First-principles data

PBE+D3(BJ) run on WTe2 in Pmn21, sheet, 2 layers finished: energy of cleavage = 0.59 J/m²
PBE+D3(BJ) run on WSSe in R3m, #160, isolated sheet, 3 ML finished: energy of cleavage = 0.65 J/m²
PBE+D3(BJ) run on BiSb5Te9 in Cm, sheet, 1 layer finished: energy of cleavage = 0.45 J/m²
PBE+D3(BJ) run on As2Se3 in R-3m, sheet, 1 layer finished: energy of cleavage = 0.42 J/m²
PBE+D3(BJ) run on ordered InSe₀.₅S₀.₅ in Cm, #8, isolated sheet, 2 ML finished: energy of cleavage = 0.31 J/m²
rev-vdW-DF2 run on BN (boron nitride) in Fmm2, #42, isolated sheet, 4 ML finished: energy of cleavage = 0.37 J/m²
PBE+D3(BJ) run on 1T-tin diselenide in P-3m1, #164, isolated sheet, 4 ML finished: energy of cleavage = 0.38 J/m²
PBE+D3(BJ) run on BiSbTe₃ in R3m, #160, isolated sheet, 2 ML finished: energy of cleavage = 0.47 J/m²
PET-OMat-S+D3(BJ) (machine-learned potential) run on 2H-tin disulfide, isolated sheet, 1L finished: energy of cleavage = 0.31 J/m²
rVV10 run on PbSnS₂ in Amm2, #38, isolated sheet, 5 ML finished: energy of cleavage = 0.66 J/m²
MACE-MPA-0+D3(BJ) (machine-learned potential) run on ordered GaTe₀.₅Se₀.₅ in P3m1, #156, isolated sheet, 2 ML finished: energy of cleavage = 0.37 J/m²
DFT-LDA run on 1T-titanium ditelluride, isolated sheet, 2 ML finished: energy of cleavage = 0.45 J/m²
rev-vdW-DF2 run on β-H₂CoO₂, isolated sheet, 2 ML finished: energy of cleavage = 0.55 J/m²
PBE+D3(BJ) run on Zn₂PBr in R3m, #160, isolated sheet, 2 ML finished: energy of cleavage = 0.32 J/m²
PBE+D3 run on Sb₂S₃ (antimony sulfide) in R-3m, #166, isolated sheet, 3 ML finished: energy of cleavage = 0.33 J/m²
SevenNet-l3i5+D3(BJ) (machine-learned potential) run on 3R-tungsten disulfide in R3m, #160, isolated sheet, 2 ML finished: energy of cleavage = 0.57 J/m²